HSE gives NaLuO2 (P6_3mc) a computed least direct gap of 5.45 eV.
HSE predicts that BaCO3 (P-421m) has a computed least direct gap of 5.44 eV, a density of 4.75 g/cm³ and an energy above competing phases of 104 meV/atom. When BaCO3 (witherite, Pnma) is measured, the density is 4.3 g/cm³.
HSE predicts that YOBr (yttrium oxybromide) (P4/nmm) has a computed least direct gap of 5.61 eV.
r²SCAN+U+rVV10 predicts that CsCoCl3 (P63/mmc) has a computed least direct gap of 3.02 eV.
HSE gives CsAu3S2 (P-3m1) a computed least direct gap of 2.70 eV.
r²SCAN predicts that NaPH2 (sodium dihydrogen phosphide) (P2_1/m) has a computed least direct gap of 2.64 eV.
HSE gives Li2SrNF (Cmcm) a computed least direct gap of 2.08 eV.
HSE predicts that RbBiO2 (C2/c) has a computed least direct gap of 3.18 eV and a density of 6.14 g/cm³.
HSE predicts that SnSO4 (stannous sulfate) (C2) has a computed least direct gap of 4.67 eV.
HSE predicts that RbRhTe2 (R-3m) has a computed least direct gap of 1.28 eV.
r²SCAN predicts that MgH(BH4) (P2_12_12_1) has a computed least direct gap of 6.01 eV.
HSE gives TlLuS2 (R3m) a computed least direct gap of 3.21 eV.